r2SCAN run on orthorhombic IrPd5 in Cmmm, orthorhombic finished: mean net atomic charge of Ir from Bader analysis = -0.04 e, mean net atomic charge of Pd from Bader analysis = 0.01 e
r²SCAN+U+rVV10 run on K3Ag2NiBr9 in P21/m finished: mean net atomic charge of K from Bader analysis = 0.88 e, mean net atomic charge of Ag from Bader analysis = 0.65 e, mean net atomic charge of Ni from Bader analysis = 0.99 e, mean net atomic charge of Br from Bader analysis = -0.55 e
r²SCAN+rVV10 run on orthorhombic TaC2H6SeCl5 in Cmc2_1, orthorhombic finished: mean net atomic charge of Ta from Bader analysis = 2.53 e, mean net atomic charge of C from Bader analysis = -0.23 e, mean net atomic charge of H from Bader analysis = 0.09 e, mean net atomic charge of Se from Bader analysis = 0.18 e, mean net atomic charge of Cl from Bader analysis = -0.55 e
r2SCAN run on hexagonal HfZn5 in P-62m, hexagonal finished: mean net atomic charge of Hf from Bader analysis = 1.45 e, mean net atomic charge of Zn from Bader analysis = -0.29 e
r2SCAN run on Rh2TiGa in Fm-3m finished: mean net atomic charge of Rh from Bader analysis = -0.95 e, mean net atomic charge of Ti from Bader analysis = 1.52 e, mean net atomic charge of Ga from Bader analysis = 0.38 e
r2SCAN run on Sr3Pt5Al6 in Pmmn finished: mean net atomic charge of Sr from Bader analysis = 1.39 e, mean net atomic charge of Pt from Bader analysis = -2.86 e, mean net atomic charge of Al from Bader analysis = 1.69 e
r²SCAN+rVV10 run on RbK2Ag3Bi2 in R-3m finished: mean net atomic charge of Rb from Bader analysis = 0.74 e, mean net atomic charge of K from Bader analysis = 0.75 e, mean net atomic charge of Ag from Bader analysis = -0.23 e, mean net atomic charge of Bi from Bader analysis = -0.77 e
r²SCAN+rVV10 run on triclinic C7H6ClNO2 in P-1, triclinic finished: mean net atomic charge of C from Bader analysis = 0.48 e, mean net atomic charge of H from Bader analysis = 0.10 e, mean net atomic charge of O from Bader analysis = -1.19 e, mean net atomic charge of N from Bader analysis = -1.29 e, mean net atomic charge of Cl from Bader analysis = -0.23 e
r2SCAN run on tetragonal NiAl5 in P4/mmm, tetragonal finished: mean net atomic charge of Ni from Bader analysis = -2.10 e, mean net atomic charge of Al from Bader analysis = 0.42 e
r²SCAN+rVV10 run on wurtz-stannite AgCd2GaSe4 in Pmn2_1, orthorhombic finished: mean net atomic charge of Ag from Bader analysis = 0.33 e, mean net atomic charge of Cd from Bader analysis = 0.82 e, mean net atomic charge of Ga from Bader analysis = 1.11 e, mean net atomic charge of Se from Bader analysis = -0.77 e
r2SCAN run on monoclinic CsEu(CO3)2 in C2/c, monoclinic finished: mean net atomic charge of Cs from Bader analysis = 0.90 e, mean net atomic charge of Eu from Bader analysis = 2.19 e, mean net atomic charge of C from Bader analysis = 2.36 e, mean net atomic charge of O from Bader analysis = -1.30 e
r2SCAN run on monoclinic Sr2AgAu6Ga in C2/m, monoclinic finished: mean net atomic charge of Sr from Bader analysis = 1.50 e, mean net atomic charge of Ag from Bader analysis = -0.04 e, mean net atomic charge of Au from Bader analysis = -0.60 e, mean net atomic charge of Ga from Bader analysis = 0.60 e
r2SCAN run on hexagonal YIr2Al3 in P6/mmm, hexagonal finished: mean net atomic charge of Y from Bader analysis = 1.67 e, mean net atomic charge of Ir from Bader analysis = -3.42 e, mean net atomic charge of Al from Bader analysis = 1.72 e
r2SCAN run on Rh3VS4 in P-43m finished: mean net atomic charge of Rh from Bader analysis = 0.27 e, mean net atomic charge of V from Bader analysis = 1.36 e, mean net atomic charge of S from Bader analysis = -0.54 e
r2SCAN run on triclinic Tl2PbSnF6 in P1, triclinic finished: mean net atomic charge of Tl from Bader analysis = 0.84 e, mean net atomic charge of Pb from Bader analysis = 1.53 e, mean net atomic charge of Sn from Bader analysis = 1.59 e, mean net atomic charge of F from Bader analysis = -0.80 e
r²SCAN+rVV10 run on C15H11ClLiN3O4 in P-1 finished: mean net atomic charge of Li from Bader analysis = 0.91 e, mean net atomic charge of C from Bader analysis = 0.21 e, mean net atomic charge of O from Bader analysis = -1.07 e, mean net atomic charge of N from Bader analysis = -1.32 e, mean net atomic charge of H from Bader analysis = 0.08 e, mean net atomic charge of Cl from Bader analysis = 3.34 e